First-principles data

Calculations on CaLaSe2 (P4/mmm, #123) with r²SCAN yield a V/N of 27.5 Å³ per atom.

Calculations on FeHf2Pd (P4/mmm, #123) with r²SCAN yield a net magnetic moment μ of 0.00 Bohr magnetons per atom.

With r2SCAN with the coupling to phonons, we obtain for NO5Sc6 (C2/m, #12) (spin-orbit: if heavy) a Sommerfeld constant from r2SCAN with any spin-orbit coupling correction included of 14.04 mJ/(mol K²).

With r²SCAN, we obtain for NdPdZn (P-62m, #189) a Bader volume averaged over Nd sites of 20.2 Å^3, a Bader volume averaged over Pd sites of 24.1 Å^3 and a Bader volume averaged over Zn sites of 18.3 Å^3.

With r²SCAN, we obtain for Mg4Pd5Sn6 (R3m, #160) a Pd 4d projected DOS at the Fermi level (states/eV per Pd atom) of 0.18, a Sn 5s projected DOS at the Fermi level (states/eV per Sn atom) of 0.061 and a Sn 5p projected DOS at the Fermi level (states/eV per Sn atom) of 0.60.

Calculations on a vertical ZrSSe/WSSe heterostructure of monolayers with r2SCAN+rVV10 with HSE06 band edges yield a conduction-band offset (ZrSSe minus WSSe) of -1.575 eV.

Calculations on AuCoZr2 (P4/mmm, #123) with r²SCAN yield a shortest Zr–Co bond length of 2.79 Å and a shortest Zr–Au bond length of 2.97 Å.

Calculations on Br6CdGaRb (P312, #149) (keeping the RbCdInBr6 lattice) with DD-RSH-CAM yield a calculated min. direct gap of 5.300 eV.

With HSE, we obtain for Cu3GaIn2S6 (C2, #5) a V/N of 20.6 Å³ per atom.

Calculations on CoIn2Y6 (Fm-3m, #225) with r²SCAN yield a ΔEf of -0.29 eV atom⁻¹.

Calculations on Cl6PuTl2 (C2/m, #12) with r2SCAN+rVV10 yield a local magnetic moment on Pu of 3.85 Bohr magnetons.

Calculations on Br12NiSc7 (R-3, #148) with r2SCAN+rVV10 yield a hull distance of 0.0 meV atom⁻¹, an atomisation energy per atom of 4.31 eV atom⁻¹ and a volumetric mass density of 4.28 g cm⁻³.

Calculations on F migration by the vacancy mechanism in SiO2 (α-quartz, on O's site, paired with a vacancy of O, charge +1) with CCSD(T) embedded in RPA+ (remark: r2SCAN's barrier changed by +0.31 eV from the smaller supercell to the larger, so it may not be converged in the cell's size; The r2SCAN search in 72 sites also met a path whose top is at only about 4.1 eV; At the highest saddle the closed shell isn't the lowest electronic state; A doubles amplitude reaches 0.22, so one determinant may be a poor start; this method missed its lab check) yield a migration barrier in all three dimensions of 5.01 eV.

Calculations on S vacancy in Zn5SeS4 (I-4m2) (site 4f at 0 0.5 0.65, in the growth that favours it most) with r2SCAN with HSE06 band edges yield a defect formation energy E^f for a mid-gap Fermi level of 2.10 eV.

With r2SCAN+rVV10, we obtain for Ga2K3Sb2 (Immm, #71) an ε2 at 3 eV excluding the intraband (Drude) term of 9.1 and an ε2 at 5 eV excluding the intraband (Drude) term of 5.6.

Calculations on La2ZnPtO6 (P21/c) with r²SCAN yield an elastic stiffness constant C11 of 243 GPa, an elastic stiffness constant C12 of 142 GPa, an elastic stiffness constant C13 of 139 GPa, an elastic stiffness constant C22 of 193 GPa, an elastic stiffness constant C23 of 127 GPa and an elastic stiffness constant C33 of 254 GPa.

Calculations on Rb2KHfOF5 (I4mm) with HSE yield a calculated band-gap energy of 6.03 eV.

With B1WC, we obtain for O5Sc2Sr2 (C2/m, #12) (under an applied pressure of 10 GPa) a calculated band-gap energy of 4.66 eV.

Calculations on PdSnY2 (Amm2, #38) with r²SCAN yield an avg. Im ε_inter for λ from 800 to 2500 nm of 29.

Calculations on BaO (P63/mmc) (at 4 GPa) with r²SCAN yield a minimum optical phonon frequency ω_min at the Γ point (imaginary modes negative) of 66.37 1/cm.

With r2SCAN+D4, we obtain for C17H17O2N (P-1, #2) a calculated band-gap energy of 3.00 eV.

Calculations on CdF6Pb (R-3, #148) ((0001) plane strained biaxially by -1.5%) with PET-MAD-S 1.6 (machine-learned potential) yield a minimum optical phonon frequency ω_min at the Γ point (imaginary modes negative) of 84.30 1/cm.

Calculations on a V_O center in magnesium chromate (Cmcm, #63) (Wyckoff site 8f, x = 0, y = 0.25, z = 0.04, chemical potentials fixed by the decomposition phases) with r2SCAN with HSE06 band edges (remark: further charges may be stable) yield a defect formation energy E^f for a mid-gap Fermi level of 1.97 eV.

Calculations on CsF5PdRb2 (P4/mbm, #127) with r²SCAN yield a shortest Pd–F bond length of 1.96 Å, a shortest Rb–F bond length of 2.76 Å and a shortest Cs–F bond length of 3.20 Å.

Calculations on Zn2P4O12·8H2O (P-1, #2) with r²SCAN yield a hydrostatic pressure coefficient of the energy gap of 32.9 meV/GPa, a calculated volume deformation potential of the band gap aV of -1.21 eV, a calculated dE_g^dir/d ln V of -1.21 eV and a hydrostatic bulk modulus of 36.7 GPa.

With r²SCAN, we obtain for Ta3InB2 (P63/mmc) a Bader volume averaged over Ta sites of 14.0 Å^3, a Bader volume averaged over In sites of 23.5 Å^3 and a Bader volume averaged over B sites of 12.1 Å^3.

Calculations on La3Ni2Sn4 (C2/m) with r²SCAN yield a ΔEf of -0.71 eV atom⁻¹.

With r2SCAN+rVV10, we obtain for CuHfSe5Sr2 (Cmc2_1, #36) a zz component of the Cu electric-field-gradient tensor in its principal axis system of -2.59 ×10²¹ V/m², an EFG asymmetry parameter η at the Cu site of 0.66, a size of the Cu NMR quadrupolar coupling CQ of 13.8 MHz, a highest-frequency Cu NQR line of 7.36 MHz, a zz component of the Hf electric-field-gradient tensor in its principal axis system of -12.0 ×10²¹ V/m² and an EFG asymmetry parameter η at the Hf site of 0.24.

With r²SCAN, we obtain for AlPd2Zn (P4/mmm, #123) a Pd 4d PDOS per atom integrated over occupied states of 9.5, an occupied Pd 4d band centre relative to EF of -3.77 eV, a Zn 3d PDOS per atom integrated over occupied states of 10, an occupied Zn 3d band centre relative to EF of -7.61 eV, an Al 3p PDOS per atom integrated over occupied states of 2.3 and an occupied Al 3p band centre relative to EF of -4.23 eV.

With GGA-PBEsol, we obtain for NOTa (C2/m, #12) a minimum optical phonon frequency ω_min at the Γ point (imaginary modes negative) of 68.23 1/cm, a direction-averaged optical dielectric constant of 7.494 and a n_avg (long-wavelength limit, mean over directions) of 2.737.

With r2SCAN+rVV10, we obtain for Ag2ZnIn2S5 (C2221) a V/N of 23.2 Å³ per atom.

With r²SCAN, we obtain for LiO6TaW (P-42_1m, #113) a volumetric mass density of 7.65 g cm⁻³, a formation energy with respect to competing phases of -6 meV atom⁻¹ and an atomisation energy per atom of 6.51 eV atom⁻¹.